Computed values

We ran r2SCAN+rVV10 on ordered Hg0.5Zn0.5Se (#122) (temp. 300 K) and found that its lattice thermal conductivity κ_L is 0.85 W/(m·K), its monoisotopic lattice thermal conductivity is 0.85 W/(m·K), its phonon thermal conductivity κ_ph in grains of size 100 nm is 0.66 W/(m·K), its lattice thermal diffusivity is 0.54 mm²/s, its constant-volume heat capacity is 1.56 MJ/(m³ K) and its specific-heat-weighted anharmonic phonon linewidth in percent of frequency is 4.9.
When Al2CS (#115) (temp. 300 K) is calculated with r2SCAN meta-GGA, the lattice thermal conductivity κ_L is 93 W/(m·K), the monoisotopic lattice thermal conductivity is 95 W/(m·K), the phonon thermal conductivity κ_ph in grains of size 100 nm is 40 W/(m·K), the lattice thermal diffusivity is 47 mm²/s, the constant-volume heat capacity is 1.99 MJ/(m³ K) and the specific-heat-weighted anharmonic phonon linewidth in percent of frequency is 0.29.
We ran r2SCAN meta-GGA on EuCrO4 (I41/amd) (at 300 K) and found that its phononic part of the thermal conductivity for heat flow along the crystallographic a axis is 5.5 W/(m·K), its lattice contribution to the b-axis thermal conductivity is 5.5 W/(m·K) and its lattice part of the thermal conductivity along c is 7.0 W/(m·K).
We ran r2SCAN+U on SrMn3(PO4)3 (#74) (temp. 600 K) and found that its phononic part of the thermal conductivity for heat flow along the crystallographic a axis is 2.1 W/(m·K), its lattice contribution to the b-axis thermal conductivity is 1.7 W/(m·K) and its lattice part of the thermal conductivity along c is 2.4 W/(m·K).
When Sn(IO3)4 (#2) (temp. 300 K) is calculated with r2SCAN+rVV10, the phononic part of the thermal conductivity for heat flow along the crystallographic a axis is 2.0 W/(m·K), the lattice contribution to the b-axis thermal conductivity is 1.6 W/(m·K) and the lattice part of the thermal conductivity along c is 1.9 W/(m·K).
We ran r2SCAN meta-GGA on Cu2MgSiSe2S2 (#5) (temp. 300 K) and found that its lattice thermal conductivity κ_L is 4.5 W/(m·K), its monoisotopic lattice thermal conductivity is 4.6 W/(m·K), its phonon thermal conductivity κ_ph in grains of size 100 nm is 2.0 W/(m·K), its lattice thermal diffusivity is 2.5 mm²/s, its constant-volume heat capacity is 1.84 MJ/(m³ K) and its specific-heat-weighted anharmonic phonon linewidth in percent of frequency is 2.8.
When Tl3Ca2USe6 (#12) (temp. 300 K) is calculated with r2SCAN+rVV10, the lattice thermal conductivity κ_L is 0.90 W/(m·K), the monoisotopic lattice thermal conductivity is 0.90 W/(m·K), the phonon thermal conductivity κ_ph in grains of size 100 nm is 0.65 W/(m·K), the lattice thermal diffusivity is 0.65 mm²/s, the constant-volume heat capacity is 1.39 MJ/(m³ K) and the specific-heat-weighted anharmonic phonon linewidth in percent of frequency is 3.5.
When Na3BiMg2O6 (#12) (temp. 600 K) is calculated with r2SCAN meta-GGA, the lattice thermal conductivity κ_L is 3.0 W/(m·K), the monoisotopic lattice thermal conductivity is 3.0 W/(m·K), the phonon thermal conductivity κ_ph in grains of size 100 nm is 2.5 W/(m·K), the lattice thermal diffusivity is 0.87 mm²/s, the constant-volume heat capacity is 3.40 MJ/(m³ K) and the specific-heat-weighted anharmonic phonon linewidth in percent of frequency is 3.9.
We ran r2SCAN+U on CrMoSiO6 (P42nm) (at 300 K) and found that its lattice thermal conductivity κ_L is 31 W/(m·K), its monoisotopic lattice thermal conductivity is 32 W/(m·K), its phonon thermal conductivity κ_ph in grains of size 100 nm is 14 W/(m·K), its lattice thermal diffusivity is 11 mm²/s, its constant-volume heat capacity is 2.89 MJ/(m³ K) and its specific-heat-weighted anharmonic phonon linewidth in percent of frequency is 0.72.
When PdV2O6 (C2/c) (at 300 K) is calculated with r2SCAN meta-GGA, the lattice thermal conductivity κ_L is 3.8 W/(m·K), the monoisotopic lattice thermal conductivity is 3.9 W/(m·K), the phonon thermal conductivity κ_ph in grains of size 100 nm is 3.2 W/(m·K), the lattice thermal diffusivity is 1.8 mm²/s, the constant-volume heat capacity is 2.17 MJ/(m³ K) and the specific-heat-weighted anharmonic phonon linewidth in percent of frequency is 2.7.
We ran r2SCAN+U on MnSiO3 (#60) (temp. 300 K) and found that its lattice thermal conductivity κ_L is 2.3 W/(m·K), its monoisotopic lattice thermal conductivity is 2.3 W/(m·K), its phonon thermal conductivity κ_ph in grains of size 100 nm is 2.1 W/(m·K), its lattice thermal diffusivity is 0.93 mm²/s, its constant-volume heat capacity is 2.44 MJ/(m³ K) and its specific-heat-weighted anharmonic phonon linewidth in percent of frequency is 3.5.
We ran r2SCAN+rVV10 on Sr2CaP4 (Fdd2) (at 600 K) and found that its lattice thermal conductivity κ_L is 1.2 W/(m·K), its monoisotopic lattice thermal conductivity is 1.2 W/(m·K), its phonon thermal conductivity κ_ph in grains of size 100 nm is 0.91 W/(m·K), its lattice thermal diffusivity is 0.71 mm²/s, its constant-volume heat capacity is 1.64 MJ/(m³ K) and its specific-heat-weighted anharmonic phonon linewidth in percent of frequency is 5.7.
When Sr2MnHfS5 (#36) (temp. 300 K) is calculated with r2SCAN meta-GGA, the lattice thermal conductivity κ_L is 1.4 W/(m·K), the monoisotopic lattice thermal conductivity is 1.5 W/(m·K), the phonon thermal conductivity κ_ph in grains of size 100 nm is 1.1 W/(m·K), the lattice thermal diffusivity is 0.88 mm²/s, the constant-volume heat capacity is 1.65 MJ/(m³ K) and the specific-heat-weighted anharmonic phonon linewidth in percent of frequency is 3.2.
We ran r2SCAN+rVV10 on ZrGeSeS3 (#36) (temp. 300 K) and found that its phononic part of the thermal conductivity for heat flow along the crystallographic a axis is 22 W/(m·K), its lattice contribution to the b-axis thermal conductivity is 1.6 W/(m·K) and its lattice part of the thermal conductivity along c is 5.6 W/(m·K).
When wurtzite MgSe (temp. 300 K) is calculated with r2SCAN+rVV10, the lattice thermal conductivity κ_L is 23 W/(m·K), the monoisotopic lattice thermal conductivity is 26 W/(m·K), the phonon thermal conductivity κ_ph in grains of size 100 nm is 11 W/(m·K), the lattice thermal diffusivity is 16 mm²/s, the constant-volume heat capacity is 1.46 MJ/(m³ K) and the specific-heat-weighted anharmonic phonon linewidth in percent of frequency is 0.71.
We ran r2SCAN meta-GGA on AgZn2AlO4 (#121) (temp. 600 K) and found that its lattice thermal conductivity κ_L is 2.0 W/(m·K), its monoisotopic lattice thermal conductivity is 2.0 W/(m·K), its phonon thermal conductivity κ_ph in grains of size 100 nm is 1.8 W/(m·K), its lattice thermal diffusivity is 0.62 mm²/s, its constant-volume heat capacity is 3.17 MJ/(m³ K) and its specific-heat-weighted anharmonic phonon linewidth in percent of frequency is 5.8.
When minium (Pb3O4) (temp. 300 K) is calculated with r2SCAN meta-GGA, the lattice thermal conductivity κ_L is 1.6 W/(m·K), the monoisotopic lattice thermal conductivity is 1.6 W/(m·K), the phonon thermal conductivity κ_ph in grains of size 100 nm is 1.3 W/(m·K), the lattice thermal diffusivity is 0.86 mm²/s, the constant-volume heat capacity is 1.89 MJ/(m³ K) and the specific-heat-weighted anharmonic phonon linewidth in percent of frequency is 4.4.
When NiIrSbO6 (#102) (temp. 300 K) is calculated with r2SCAN+U, the lattice thermal conductivity κ_L is 30 W/(m·K), the monoisotopic lattice thermal conductivity is 31 W/(m·K), the phonon thermal conductivity κ_ph in grains of size 100 nm is 14 W/(m·K), the lattice thermal diffusivity is 11 mm²/s, the constant-volume heat capacity is 2.77 MJ/(m³ K) and the specific-heat-weighted anharmonic phonon linewidth in percent of frequency is 0.72.
When BaTa2O6 (#55) (temp. 300 K) is calculated with r2SCAN meta-GGA, the phononic part of the thermal conductivity for heat flow along the crystallographic a axis is 2.6 W/(m·K), the lattice contribution to the b-axis thermal conductivity is 2.5 W/(m·K) and the lattice part of the thermal conductivity along c is 8.7 W/(m·K).
We ran r2SCAN meta-GGA on ordered In0.25Al0.75As (#215) (temp. 600 K) and found that its lattice thermal conductivity κ_L is 13 W/(m·K), its monoisotopic lattice thermal conductivity is 13 W/(m·K), its phonon thermal conductivity κ_ph in grains of size 100 nm is 6.6 W/(m·K), its lattice thermal diffusivity is 7.9 mm²/s, its constant-volume heat capacity is 1.67 MJ/(m³ K) and its specific-heat-weighted anharmonic phonon linewidth in percent of frequency is 0.95.
We ran r2SCAN+U on BiMnO3 (#15) (temp. 300 K) and found that its phononic part of the thermal conductivity for heat flow along the crystallographic a axis is 2.5 W/(m·K), its lattice contribution to the b-axis thermal conductivity is 2.3 W/(m·K) and its lattice part of the thermal conductivity along c is 2.2 W/(m·K).
We ran r2SCAN meta-GGA on Na4Ga3Si3O12Cl sodalite (temp. 600 K) and found that its lattice thermal conductivity κ_L is 2.0 W/(m·K), its monoisotopic lattice thermal conductivity is 2.0 W/(m·K), its phonon thermal conductivity κ_ph in grains of size 100 nm is 1.6 W/(m·K), its lattice thermal diffusivity is 0.84 mm²/s, its constant-volume heat capacity is 2.39 MJ/(m³ K) and its specific-heat-weighted anharmonic phonon linewidth in percent of frequency is 5.5.
When Y2Si2O7 (Pnma) (at 600 K) is calculated with r2SCAN meta-GGA, the phononic part of the thermal conductivity for heat flow along the crystallographic a axis is 2.8 W/(m·K), the lattice contribution to the b-axis thermal conductivity is 3.4 W/(m·K) and the lattice part of the thermal conductivity along c is 3.1 W/(m·K).
When Ba3Sr4O7 (#71) (temp. 300 K) is calculated with r2SCAN meta-GGA, the lattice thermal conductivity κ_L is 2.2 W/(m·K), the monoisotopic lattice thermal conductivity is 2.2 W/(m·K), the phonon thermal conductivity κ_ph in grains of size 100 nm is 1.8 W/(m·K), the lattice thermal diffusivity is 1.1 mm²/s, the constant-volume heat capacity is 2.01 MJ/(m³ K) and the specific-heat-weighted anharmonic phonon linewidth in percent of frequency is 7.1.